{"formula": "intermetallic Fe5NiPt6", "sg": "#65", "xc": "r2SCAN", "energy above hull (E_hull) [meV per atom]": 1, "cohesive energy Ec [eV per atom]": 5.50, "electronic DOS g(EF) [per eV per atom]": 0.46, "γ_band [mJ/(mol K²)]": 13.0, "D_calc [g cm⁻³]": 15.11, "E_form (SOC) [eV per atom]": -0.314}
{"formula": "zirconium titanium carbide (ZrTi5C6)", "sg": "#12", "xc": "r2SCAN", "energy above hull (E_hull) [meV per atom]": 45, "cohesive energy Ec [eV per atom]": 7.17, "electronic DOS g(EF) [per eV per atom]": 0.13, "γ_band [mJ/(mol K²)]": 3.7, "D_calc [g cm⁻³]": 5.23}
{"formula": "Mg3BN3", "sg": "#176", "xc": "r2SCAN", "isochoric molar heat capacity at 50 K [J/(mol K)]": 4.2, "isochoric molar heat capacity at 100 K [J/(mol K)]": 28.7, "isochoric molar heat capacity at 200 K [J/(mol K)]": 81.2, "isochoric molar heat capacity at 298 K [J/(mol K)]": 113.4, "isochoric molar heat capacity at 600 K [J/(mol K)]": 153.3, "isochoric molar heat capacity at 1000 K [J/(mol K)]": 165.9}
{"formula": "Ti2S2SeTe", "sg": "#156", "xc": "PBEsol+DMFT", "γ [mJ/(mol K²)]": 5.088}
{"formula": "molybdenum iridium cobalt silicide (Mo4IrCoSi2)", "sg": "#115", "xc": "PBEsol+DMFT", "γ [mJ/(mol K²)]": 23.840}
{"formula": "intermetallic RuPt", "sg": "#187", "xc": "PBEsol+DMFT", "γ [mJ/(mol K²)]": 8.206}
{"formula": "Ni2Y3B2N3", "sg": "#139", "xc": "r2SCAN", "energy above hull (E_hull) [meV per atom]": 0.0, "cohesive energy Ec [eV per atom]": 6.21, "electronic DOS g(EF) [per eV per atom]": 0.26, "γ_band [mJ/(mol K²)]": 6.1, "D_calc [g cm⁻³]": 6.18}
{"formula": "indium sulfide (In3S4)", "sg": "#227", "xc": "r2SCAN", "isochoric molar heat capacity at 50 K [J/(mol K)]": 58.1, "isochoric molar heat capacity at 100 K [J/(mol K)]": 114.1, "isochoric molar heat capacity at 200 K [J/(mol K)]": 154.0, "isochoric molar heat capacity at 298 K [J/(mol K)]": 165.2, "isochoric molar heat capacity at 600 K [J/(mol K)]": 172.2, "isochoric molar heat capacity at 1000 K [J/(mol K)]": 173.6}
{"formula": "intermetallic MgTiZn2", "sg": "#225", "xc": "PBEsol+DMFT", "γ [mJ/(mol K²)]": 5.620}
{"formula": "nickel gold telluride (Ni3Au3Te8)", "sg": "#166", "xc": "r²SCAN+rVV10", "energy above hull (E_hull) [meV per atom]": 75, "cohesive energy Ec [eV per atom]": 3.41, "electronic DOS g(EF) [per eV per atom]": 0.57, "γ_band [mJ/(mol K²)]": 18.9, "D_calc [g cm⁻³]": 8.60, "E_form (SOC) [eV per atom]": -0.103}
{"formula": "Mg3InSn", "sg": "P21/m", "xc": "r2SCAN", "energy above hull (E_hull) [meV per atom]": 149, "cohesive energy Ec [eV per atom]": 2.22, "electronic DOS g(EF) [per eV per atom]": 0.37, "γ_band [mJ/(mol K²)]": 4.40, "D_calc [g cm⁻³]": 4.35, "E_form (SOC) [eV per atom]": -0.062}
{"formula": "intermetallic Sc2Zr", "sg": "#12", "xc": "r2SCAN", "energy above hull (E_hull) [meV per atom]": 17, "cohesive energy Ec [eV per atom]": 4.57, "electronic DOS g(EF) [per eV per atom]": 0.96, "γ_band [mJ/(mol K²)]": 6.78, "D_calc [g cm⁻³]": 4.13}
{"formula": "lanthanum palladium oxide (La5Pd2O12)", "sg": "#12", "xc": "r2SCAN", "vib. entropy (50 K) [J/(mol K)]": 30, "vib. entropy (100 K) [J/(mol K)]": 108, "vib. entropy (200 K) [J/(mol K)]": 279, "vib. entropy (298 K) [J/(mol K)]": 422, "vib. entropy (600 K) [J/(mol K)]": 718, "vib. entropy (1000 K) [J/(mol K)]": 954}
{"formula": "Cu4SnO4", "sg": "Immm", "xc": "PET-MAD, harmonic, at constant volume, on a structure that the potential relaxed and DFT didn't", "harmonic phonon heat capacity at 298 K calculated with a machine-learned potential [J/(mol K)]": 181.8}
{"formula": "SrF2", "sg": "Pnma", "xc": "r2SCAN", "lowest zone-center optical phonon frequency (negative if imaginary) [cm^-1]": 61.33, "coefficient of linear expansion at 300 K averaged over the three principal axes [10⁻⁶/K]": 19.70, "mean Gruneisen parameter ⟨γ⟩ (300 K)": 1.735, "Cp at 300 K [J/(mol K)]": 69.75, "absolute entropy at 298.15 K [J/(mol K)]": 83.67, "experiment": "SrF2 (CaF2 structure, Fm-3m): Grüneisen parameter 1.62 (thermodynamic); SrF2 (Fm-3m): linear thermal expansion coefficient 18.4 10⁻⁶/K (293 K), heat capacity 69.9 J/(mol K) (polycrystal, cast), standard entropy 82.1 J/(mol K) (298 K)"}
{"formula": "silver molybdenum telluride (Ag2MoTe4)", "sg": "#111", "xc": "PBEsol+DMFT", "γ [mJ/(mol K²)]": 0.896}
{"formula": "erbium manganese carbide (Er2MnC4)", "sg": "#2", "xc": "r2SCAN", "energy above hull (E_hull) [meV per atom]": 20, "electronic DOS g(EF) [per eV per atom]": 0.25, "γ_band [mJ/(mol K²)]": 4.20, "D_calc [g cm⁻³]": 8.10, "total moment (4f moments not included) [μB per formula unit]": 0.00}
{"formula": "Cu2Zn", "sg": "Cmcm", "xc": "r2SCAN", "energy above hull (E_hull) [meV per atom]": 5, "cohesive energy Ec [eV per atom]": 3.17, "electronic DOS g(EF) [per eV per atom]": 0.25, "γ_band [mJ/(mol K²)]": 1.80, "D_calc [g cm⁻³]": 8.83}
{"formula": "fresnoite-type V3Rb2O8", "xc": "r²SCAN+U", "isochoric molar heat capacity at 50 K [J/(mol K)]": 73, "isochoric molar heat capacity at 100 K [J/(mol K)]": 133, "isochoric molar heat capacity at 200 K [J/(mol K)]": 205, "isochoric molar heat capacity at 298 K [J/(mol K)]": 244, "isochoric molar heat capacity at 600 K [J/(mol K)]": 295, "isochoric molar heat capacity at 1000 K [J/(mol K)]": 313}
{"formula": "A15 Mo3Al", "sg": "Pm-3n", "xc": "r2SCAN", "coefficient of linear expansion at 300 K averaged over the three principal axes [10⁻⁶/K]": 5.822, "mean Gruneisen parameter ⟨γ⟩ (300 K)": 1.675, "Cp at 300 K [J/(mol K)]": 91.28, "absolute entropy at 298.15 K [J/(mol K)]": 100.68, "experiment": "linear thermal expansion coefficient 7.7 10⁻⁶/K"}
{"formula": "CuBi crystal", "xc": "r2SCAN", "relative formation volume ΔVf/V_elements [%]": -6.84, "formation enthalpy [kJ/mol]": 16.32, "energy relative to competing phases [kJ/mol]": 16.4, "tensile modulus [GPa]": 28.6, "incompressibility [GPa]": 36, "shear modulus G [GPa]": 10}
{"formula": "intermetallic CaMgCu10", "sg": "#47", "xc": "r2SCAN", "energy above hull (E_hull) [meV per atom]": 28, "cohesive energy Ec [eV per atom]": 3.62, "electronic DOS g(EF) [per eV per atom]": 0.31, "γ_band [mJ/(mol K²)]": 8.8, "D_calc [g cm⁻³]": 6.85}
{"formula": "CoPaPN", "sg": "#129", "xc": "r2SCAN", "energy above hull (E_hull) [meV per atom]": 0.0, "cohesive energy Ec [eV per atom]": 6.24, "electronic DOS g(EF) [per eV per atom]": 0.68, "γ_band [mJ/(mol K²)]": 6.44, "D_calc [g cm⁻³]": 9.77, "E_form (SOC) [eV per atom]": -1.440}
{"formula": "rubidium copper iron chloride (Rb3Cu2FeCl9)", "sg": "#12", "xc": "r²SCAN+U", "energy above hull (E_hull) [meV per atom]": 18, "electronic DOS g(EF) [per eV per atom]": 0.09, "γ_band [mJ/(mol K²)]": 3.1, "D_calc [g cm⁻³]": 3.45}